First-principles data

HSEsol gives HfV₂O₆ in Pbcn a formation enthalpy of -3.0 eV atom⁻¹. r2SCAN meta-GGA predicts that ZrIn₃ in I4/mmm has a g(EF) of 0.32 per eV per atom. r2SCAN meta-GGA gives Ca₂InSi₂ in Cmmm a bulk modulus B0 of 49 GPa. BLYP gives a neutral Hf-on-Ca antisite (site 1 of 2) in Ca2HfZrSb4 in P2/m (32-atom cell) an electronic DOS in a window of about ±0.4 eV centered on the Fermi energy of 0.347 states/eV per atom. PET-OMAD-S+D3(BJ) (machine-learned potential) predicts that As₄Se₃Te₃ in Cm (-3% biaxial strain parallel to (100), zero out-of-plane strain) has a lowest ω_opt(Γ) (< 0 if imaginary) of 48.46 cm⁻¹. r2SCAN+rVV10 gives KZnAs in P6₃/mmc a first-order pressure coefficient of the electronic gap of 110 meV/GPa, a calculated volume deformation potential of the band gap aV of -3.67 eV, a calculated change in the smallest direct energy gap per unit volumetric strain of -3.67 eV and a hydrostatic bulk modulus of 33.3 GPa. r2SCAN meta-GGA predicts that eta-carbide Nb₃Cr₃C has an average Bader volume of Nb of 14.3 Å^3, an average Bader volume of Cr of 13.7 Å^3 and an average Bader volume of C of 11.1 Å^3. r2SCAN meta-GGA gives GaTaO₄ in C2/m (evaluated at temperature T = 600 K) a frequency at 50% cumulative lattice thermal conductivity of 58 cm⁻¹ and a frequency at 90% cumulative lattice thermal conductivity of 265 cm⁻¹. r2SCAN meta-GGA predicts that Zn₂InCr₃S₈ in R3̄m has a F_vib(50 K) of 43 meV per atom, a F_vib(100 K) of 41 meV per atom, a F_vib(200 K) of 28 meV per atom, a F_vib(298 K) of 6 meV per atom, a F_vib(600 K) of -103 meV per atom and a F_vib(1000 K) of -306 meV per atom. r2SCAN+rVV10 predicts that HgZr₂Br₄ in C2/m has an E above hull of 81 meV per atom, an energy of cohesion of 3.88 eV atom⁻¹, a ρ of 5.55 g/cm^3 and a ΔEf with SOC of -1.203 eV atom⁻¹. r2SCAN meta-GGA gives the (112) face of HfTiRh₂ in I4/mmm a workfunction of 4.1 eV. r2SCAN-L predicts that Ba₆S₅Te in C2/m (remark: doubtful: it includes the strain energy of another functional's geometry) has a formation enthalpy of -2.3 eV atom⁻¹. HSE06 hybrid DFT gives CoNiZnGa in I4̄m2 a lowest ω_opt(Γ) (< 0 if imaginary) of 207.1 cm⁻¹. r2SCAN+rVV10 predicts that YSbSe₃ in P2₁/m has a G-modulus of 16 GPa and an E-modulus of 41 GPa. r2SCAN meta-GGA gives LaMg₅Ag₄ in P4/mmm a principal component of the electric field gradient at the lanthanum site of -17.8 ×10²¹ V/m², a (Vxx − Vyy)/Vzz at the La site of 0.00, a La quadrupolar coupling magnitude of 88.8 MHz and a highest La NQR frequency of 19.0 MHz. HSE06 + SOC predicts that negative charge carriers (e⁻) in marcasite-type RuTe₂ has a thermoelectric power at 900 K and a carrier density of 1e+18 cm⁻³ of -600 uV/K, a thermoelectric power at 900 K and a carrier density of 1e+19 cm⁻³ of -571 uV/K, a thermoelectric power at 900 K and a carrier density of 1e+20 cm⁻³ of -379 uV/K and a thermoelectric power at 900 K and a carrier density of 1e+21 cm⁻³ of -200 uV/K. r2SCAN meta-GGA gives AuSn2 in Pnnm an elastic constant C44 of 13.8 GPa, an elastic constant C55 of 39.5 GPa and an elastic constant C66 of 38.6 GPa. DFT (PBEsol) gives BeZn₂SeTe₂ in P3m1 an a-axis lattice constant of 4.086 Å, a c-axis lattice parameter of 9.999 Å, a ρ of 5.443 g/cm^3 and a mean nearest-neighbour distance of 2.422 Å. HSE12s predicts that MgMoF₆ in P3̄1c ((0001) in-plane biaxial strain of -1.6%) has a net magnetic moment μ of 0.2 μB/atom. HSE06 hybrid DFT predicts that Na₃Y₂PuS₆ in C2/m has a calculated bandgap energy of 2.5 eV. r2SCAN meta-GGA predicts that Tb₄Ni₁₃C₄ in Cmmm has a spectral reflectance R(λ) at 450 nm of 49 %, a spectral reflectance R(λ) at 550 nm of 51 %, a spectral reflectance R(λ) at 633 nm of 55 % and a spectral reflectance R(λ) at 650 nm of 55 %. r2SCAN meta-GGA gives SiGe in Pmma ((010) in-plane biaxial strain of +4.5%) a largest Si–ligand distance in the first coordination shell of 2.457 Å and an out-of-plane strain normal to (010) of -1.568 %. HSE06 hybrid DFT predicts that Cu₃In₄ in R3̄m (remark: doubtful: it includes the strain energy of another functional's geometry) has a formation enthalpy of 0.0 eV atom⁻¹. HSE06+D3 gives Na₂PdO₂ in Cmc2₁ a calculated minimum direct energy gap of 4.02 eV, a ρ of 5.02 g/cm^3 and an energy relative to the most stable decomposition products of -104 meV per atom. In the lab, Na2PdO2 (orthorhombic) shows a density of 4.6 g/cm³ (X-ray density, X-ray diffraction). rev-vdW-DF2 gives SnV2S6 in C2/m (spins alternating (010) planes) (remark: doubtful: the average over energy may be far from the value at the Fermi level itself, and can even change the other way) an electronic DOS in a window of about ±0.4 eV centered on the Fermi energy of 0.545 states/eV per atom. r2SCAN+rVV10 gives K₂PrNdSe₄ in P2/m (remark: 4f levels left out) an E above hull of 0.0 meV per atom and a ρ of 4.59 g/cm^3. r2SCAN meta-GGA gives Cs(BF4)2 in C2/m an atomic volume of 16 Å³ per atom. r2SCAN+U gives PbUCl₆ in P3̄1c an E above hull of 21 meV per atom and a ρ of 4.32 g/cm^3. r2SCAN+U gives Ca₂Cr₂O₇ in P1̄ a phonon band center of 371 cm⁻¹, a TD derived from the average phonon frequency of 713 K, a largest gap in the phonon spectrum of 118 cm⁻¹, a vibrational energy at 0 K of 69.1 meV per atom and a heat capacity per unit mass at constant volume and 298 K of 0.698 J g⁻¹ K⁻¹. HSE06+D3(BJ) gives SbSeI in P63mc an average electron effective mass of 1.11 mₑ. r2SCAN meta-GGA gives La2Pd3CuSb4 in P-4m2 a g(EF) of 0.33 per eV per atom. TM predicts that AuGa₅Te₈ in P4̄2m (remark: doubtful: it includes the strain energy of another functional's geometry) has a formation enthalpy of -0.2 eV atom⁻¹.